{"formula": "trigonal PbCe2Cl2 (lead cerium chloride)", "sg": "P-3m1, no. 164", "xc": "r²SCAN+rVV10", "distance to the convex hull [meV/atom]": 22, "E_coh per atom [eV per atom]": 4.66, "calculated density [g/cm3]": 6.18, "energy of formation including the spin-orbit interaction [eV per atom]": -1.794}
{"formula": "D03 Ta3W", "sg": "Fm-3m, no. 225", "xc": "PBEsol with spin–orbit coupling", "superconducting pairing gap [meV]": 0.35, "spread in the pairing gap Δ [%]": 28, "London penetration depth λ_L [nm]": 30, "coherence length [nm]": 250, "electronic heat capacity coefficient renormalised by electron-phonon coupling [mJ/(K² mol of formula units)]": 15, "Fermi-level density of states g(E_F) summed over spin [per eV per atom]": 1.03}
{"formula": "GaSe2", "sg": "P-1", "xc": "r²SCAN+rVV10", "bulk modulus K [GPa]": 26}
{"formula": "tetragonal Y2NiIr4P3 (yttrium nickel iridium phosphide)", "sg": "P-4m2, no. 115", "case": "193Ir Mössbauer effect", "xc": "DFT-r2SCAN", "site-averaged isomer shift δ_IS (rel. to Ir metal) [mm/s]": 0.08}
{"formula": "monoclinic Y2Al2Ge3 (yttrium aluminum germanide)", "sg": "C2/m, no. 12", "xc": "DFT-r2SCAN", "imaginary dielectric function ε_2 (interband only) at 0.5 eV": 45, "imaginary dielectric function ε_2 (interband only) at 0.75 eV": 22, "imaginary dielectric function ε_2 (interband only) at 1 eV": 15, "imaginary dielectric function ε_2 (interband only) at 1.25 eV": 17, "imaginary dielectric function ε_2 (interband only) at 1.5 eV": 19, "imaginary dielectric function ε_2 (interband only) at 2 eV": 19}
{"formula": "rhombohedral Mg3MoO6 (magnesium molybdenum oxide)", "sg": "R3, no. 146", "case": "600 K", "xc": "DFT-r2SCAN", "a-axis κ_ph within one 100 nm crystallite [W/(m K)]": 3.0, "single-grain lattice thermal conductivity κ_l (b axis, 100 nm grain) [W/(m K)]": 3.0, "lattice contribution to the thermal conductivity along c within one grain of size 100 nm [W/(m K)]": 2.6}
{"formula": "rhombohedral Ti3Si4C7", "sg": "R3m, no. 160", "case": "+2% equibiaxial strain in (10-10)", "xc": "DFT-r2SCAN", "energy relative to the unstrained structure [meV/atom]": 12.15, "average in-plane stress (tensile positive) [GPa]": 8.245}
{"formula": "Al5B3C6", "sg": "Cm", "case": "(20-1) surface", "xc": "DFT-r2SCAN", "remark": "may be polar", "γ_surf [J m⁻²]": 1.34}